Computed values

We ran r2SCAN on BaMnCm2S5 (I4/mcm) and found that its field gradient Vzz (Ba) is -3.38 ×10²¹ V/m², its field gradient's asymmetry (Ba) is 0.00, its quadrupole coupling size (Ba) is 19.3 MHz, its highest NQR line (Ba) is 9.63 MHz, its field gradient Vzz (Mn) is -3.61 ×10²¹ V/m² and its field gradient's asymmetry (Mn) is 0.05. We ran PBEsol on orthorhombic VZr₂C₃ (Immm) and found that its density of states within about 0.2 eV of the Fermi level is 0.373 states/eV per atom, its shear modulus (Hill average) is 174.6 GPa, its Young's modulus (Hill average) is 425.8 GPa, its Drude plasma energy (mean over directions) is 4.290 eV, its resistivity times mean free path, ρλ (mean over directions) is 12.54 10⁻¹⁶ Ω m² and its Poisson's ratio (Hill average) is 0.219. We ran r2SCAN + spin-orbit coupling on holes in KHoS2 (R-3m) and found that its highest power factor over relaxation time (300 K) is 7.9 ×10¹⁰ W/(m K² s), its highest power factor over relaxation time (600 K) is 20 ×10¹⁰ W/(m K² s) and its highest power factor over relaxation time (900 K) is 39 ×10¹⁰ W/(m K² s). We ran r2SCAN+rVV10 on YInSeS (R3m) and found that its rms displacement at 298 K (Y, c) is 0.140 Å, its rms displacement at 298 K (Y, perpendicular to c) is 0.092 Å, its rms displacement at 298 K (In, c) is 0.202 Å, its rms displacement at 298 K (In, perpendicular to c) is 0.177 Å, its rms displacement at 298 K (Se, c) is 0.122 Å and its rms displacement at 298 K (Se, perpendicular to c) is 0.107 Å.